DFT results

double perovskite Ca<sub>2</sub>MnReO<sub>6</sub> [P2<sub>1</sub>/c, #14]
functional: r2SCAN
total spin moment: 0.00 μB per formula unit

MnNi2CuN [P4/mmm]
functional: r2SCAN+rVV10
remark: not the ground state
magnetic moment: 4.16 μB/formula unit

monoclinic MnFe<sub>3</sub>CoB<sub>5</sub> [P2<sub>1</sub>/m, #11]
functional: r2SCAN
total spin moment: 0.00 μB per formula unit

trigonal MnTe<sub>2</sub> (manganese ditelluride) [P-3m1, #164]
functional: LDA (VWN)
net moment: 3.06 μB/formula unit

Zn3TeS2 [Cc]
functional: HSE06
total spin moment per formula unit: 0.00 μB

monoclinic InIBr [C2/c, #15]
functional: r2SCAN+rVV10
net moment per formula unit: 0.00 μB

LaNi3Cu2 [P6/mmm]
functional: r2SCAN
magnetic moment: 0.00 μB per formula unit

hexagonal Fr<sub>2</sub>GeH<sub>6</sub> [P6<sub>3</sub>mc, #186]
functional: r2SCAN
magnetic moment per formula unit: 0.00 μB

strontium cobalt tungstate (Sr2CoWO6) [I4/m, no. 87]
functional: LDA
remark: another spin order may be lower
magnetic moment per formula unit: 1.00 μB

rhombohedral Rh<sub>4</sub>GaGe<sub>3</sub> [R3, #146]
functional: r2SCAN
total magnetic moment: 0.00 μB/formula unit

2H-indium(II) selenide [P6<sub>3</sub>/mmc, #194]
functional: HSE06+D3
magnetic moment per formula unit: 0.00 μB

trigonal Ti<sub>2</sub>V<sub>4</sub>O<sub>9</sub> [P-3c1, #165]
functional: r2SCAN+U
magnetic moment: 0.00 μB/formula unit

BaSrBiTaO6 [Pc]
functional: r2SCAN
total spin moment: 0.00 μB/formula unit

K2InVBr6 [P-1]
functional: r2SCAN+U+rVV10
total spin moment: 0.00 μB/formula unit

monoclinic NaLiPaS<sub>3</sub> [P2<sub>1</sub>/m, #11]
functional: r2SCAN
net magnetic moment: 0.00 μB per formula unit

hexagonal Ti<sub>5</sub>CN<sub>4</sub> [P-6m2, #187]
functional: r2SCAN
remark: another spin order may be lower
net moment per formula unit: 1.59 μB

RbLiI2 [I-42d]
functional: r2SCAN+rVV10
total magnetic moment: 0.00 μB/formula unit

tetragonal UNiSb<sub>2</sub> [P4/nmm, #129]
functional: PBEsol
remark: other calculations of this phase find no net moment
total spin moment: 1.62 μB per formula unit

CaLaCrVO6 [Pc]
functional: r2SCAN+U
net moment per formula unit: 0.00 μB

VPt5Ge [P4/mmm]
functional: r2SCAN
total spin moment per formula unit: 1.3 μB

hexagonal Zr<sub>5</sub>Ge<sub>3</sub> [P6<sub>3</sub>/mcm, #193]
functional: r2SCANh
magnetic moment: 0.00 μB/formula unit

Fe2RuAl3 [P4/mmm]
functional: r2SCAN
remark: doubtful: it relaxed to a cell whose proportions differ from the given one's by over 8%; other calculations of this phase find no net moment
net moment per formula unit: 3.95 μB

Mn2Be17 [P-6m2]
functional: r2SCAN
magnetic moment: 0.00 μB per formula unit

hexagonal Ca<sub>3</sub>GeO<sub>5</sub> [P6<sub>3</sub>mc, #186]
functional: r2SCAN
net moment: 0.00 μB per formula unit

tetragonal Fe<sub>5</sub>Co<sub>4</sub>Pt [P4/mmm, #123]
functional: LDA
remark: another spin order may be lower
magnetic moment: 20.14 μB/formula unit

monoclinic Zn<sub>2</sub>NiTa<sub>2</sub>O<sub>8</sub> [C2/c, #15]
functional: r2SCAN+U
remark: the magnetic order is undecided
magnetic moment per formula unit: 2.00 μB

CaAl2S4 [Pc]
functional: r2SCAN+rVV10
net moment: 0.00 μB per formula unit

NaBaAgVSe4 [I-4]
functional: optB88-vdW
remark: another spin order may be lower
total magnetic moment: 1.00 μB/formula unit

trigonal Cs<sub>2</sub>CrO<sub>4</sub> (caesium chromate) [P-3m1, #164]
functional: r2SCAN+U
magnetic moment: 0.00 μB/formula unit

orthorhombic RbFeZrF<sub>7</sub> [Cmcm, #63]
functional: PBE+U
remark: another spin order may be lower
net moment per formula unit: 4.0 μB

monoclinic CuAs<sub>2</sub>O<sub>6</sub> [C2/m, #12]
functional: r2SCAN+U+rVV10
net magnetic moment per formula unit: 0.00 μB

Li2VO2F [P-3m1]
functional: r2SCAN+U
remark: the magnetic order is undecided
magnetic moment per formula unit: 0.00 μB